crystal & symmetry & case & functional & remark & highest zone-center phonon frequency [cm⁻¹] \\
\hline
monoclinic Fe$_{3}$YLa$_{2}$Si$_{6}$ & C2/m & sheared by +3.38% between the [100] and [010] axes & PBEsol & without LO-TO splitting & 403 \\